BaHfN2 in I-42d was studied in r2SCAN, where its shear modulus equals 32.4 GPa, its Young's modulus equals 86.8 GPa, its Poisson ratio equals 0.34, its density equals 7.46 g/cm³, its hydrostatic bulk modulus equals 82.2 GPa and its universal anisotropy index equals 1.5.
The Zr(Ho) defect in Li3HoSb2 in P-3m1 (growth conditions giving the lowest defect formation energy) was studied in r2SCAN with HSE06 band edges, where its formation energy with Fermi level at valence band top (charge +1) equals 0.60 eV, its formation energy with Fermi level at valence band top (charge 0) equals 0.59 eV and its formation energy with Fermi level at valence band top (charge -1) equals 1.06 eV.
The (20-1) surface of Ba3Mo2O8 in C2 was studied in r2SCAN+U, where its adsorption energy of H2O on a metal or metalloid ion equals -0.88 eV, its adsorption energy of NH3 on a metal or metalloid ion equals -0.65 eV and its adsorption energy of H2O on a metal or metalloid ion less that of NH3 equals -0.23 eV.
Within HSE06, the Al(Ge)–F(O) pair in alpha-quartz GeO2 in P3_121 (remark: shallow levels aren't counted) is found to have a highest stable charge of 1 e.
Rh2MnIn in P4/mmm (parallel (FM) spin order) was studied in optPBE-vdW, where its net moment equals 1.10 μB/atom.
In3PS3 in Pmn2_1 (T/K = 600) was studied in r2SCAN+rVV10, where its lattice thermal conductivity equals 1.3 W/(m K), its isotopically pure lattice thermal conductivity equals 1.3 W/(m K), its lattice thermal conductivity in 100 nm grains equals 1.1 W/(m K), its lattice thermal diffusivity equals 0.86 mm²/s, its isochoric heat capacity equals 1.54 MJ/(m³ K) and its heat capacity weighted anharmonic linewidth percent of frequency equals 5.3.
Within r2SCAN+rVV10, SrHCl in P4/nmm is found to have a largest acousto-optic figure of merit for longitudinal sound of 3.23 10⁻¹⁵ s³/kg, a largest Brillouin figure n⁷p²/ρv of 96.0 10⁻⁹ m² s/kg, a change of the mean refractive index with pressure of 9.63 10⁻³ per GPa and a largest stress-optic coefficient of 2.57 per TPa.
Within r2SCAN+U+rVV10, Cs2TlMnBr6 in Fm-3m is found to have a states at Fermi level with spin-orbit coupling of 0.16 per eV per atom.
ordered Mg0.875Zn0.125O in Pmmm was studied in PBEsol, where its lowest optical phonon at the zone centre (negative if imaginary) equals 138.6 cm⁻¹, its mean lattice thermal conductivity at 300 K equals 20.33 W/(m K) and its mean lattice thermal conductivity at 300 K with a single isotope of each element equals 21.28 W/(m K).
half-Heusler HfPdSn was studied in HSE06 with spin–orbit coupling, where its undoped Seebeck coefficient (300 K) equals -175 μV/K, its undoped Seebeck coefficient (600 K) equals -85 μV/K and its undoped Seebeck coefficient (900 K) equals -56 μV/K.
Ca2La2O5 in P-1 was studied in r2SCAN, where its net moment equals 0.00 μB/atom.
CsMn(SeO4)2 in C2/m was studied in r2SCAN, where its quadrupole coupling size (Mn) equals 45.2 MHz, its highest NQR line (Mn) equals 13.3 MHz, its field gradient Vzz (Se) equals -6.86 ×10²¹ V/m² and its field gradient's asymmetry (Se) equals 0.38.
Lu3Zr in Pm-3m (lattice parameters set to Sc3Zr values) was studied in HSE06, where its lowest optical phonon at the zone centre (negative if imaginary) equals 99.94 cm⁻¹.
ordered Zr0.5Ti0.5Si in Pmn2_1 was studied in r2SCAN, where its reflectance (450 nm) equals 44 %, its reflectance (550 nm) equals 49 %, its reflectance (633 nm) equals 50 % and its reflectance (650 nm) equals 51 %.
The (11-20) facet of Ti4AlC2S in P-6m2 (6.2 Å thick film) was studied in HSE06, where its density of states within about 0.2 eV of the Fermi level equals 0.309 states/eV per atom.
Within r2SCAN, LiSr2CoN2 in P4_2/mnm (T/K = 300) is found to have a cubic forces at classical thermal displacements percent of harmonic of 21, a four phonon percent of heat carrying phonons scattering of 6 and a tunnelling percent of conductivity of 2.
EuBr2 in P4/n (T/K = 300) was studied in r2SCAN+rVV10, where its lattice thermal conductivity within one 100 nm grain (a) equals 0.53 W/(m K), its lattice thermal conductivity within one 100 nm grain (b) equals 0.53 W/(m K) and its lattice thermal conductivity within one 100 nm grain (c) equals 0.45 W/(m K).
The (100) facet of CaSc2Pd2 in P4/mbm (7.8 Å thick film) was studied in optPBE-vdW, where its density of states within about 0.2 eV of the Fermi level equals 0.986 states/eV per atom.
Within r2SCAN+rVV10, C4H4F3LiO6S in P2_1/c is found to have an elastic constant (C44) of 3.4 GPa, an elastic constant (C55) of 8.7 GPa, an elastic constant (C66) of 7.2 GPa, an elastic constant (C15) of -2.6 GPa, an elastic constant (C25) of -1.2 GPa and an elastic constant (C35) of 0.2 GPa.
BiAuS2 in Cm was studied in r2SCAN+rVV10, where its volume equals 24.3 Å³/atom.
Re(0001) on Mo2C(101) (ζ-Fe2N type) was studied in r2SCAN+rVV10, where its work of separation equals 4.52 J/m², its work of adhesion (at most twice the metal's surface energy) equals 4.52 J/m², its contact angle equals 65.8 degrees and its spacing equals 1.94 Å.
Ir3InGa2 in P4/mmm was studied in r2SCAN, where its density equals 15.51 g/cm³, its energy above competing phases equals 14 meV/atom, its cohesive energy equals 5.27 eV/atom and its states at Fermi level equals 0.29 per eV per atom.
Within r2SCAN, amorphous iron-tungsten-boron (73 at.% Fe, 5 at.% W and 22 at.% B) (remark: a learned potential made the glass; this method failed its lab check) is found to have a vibrational thermal conductivity at 300 K of 0.81 W/(m K).
RhPtAg in P4/nmm was studied in r2SCAN, where its permittivity at 633 nm (ε1) equals -20 and its permittivity at 633 nm (ε2) equals 25.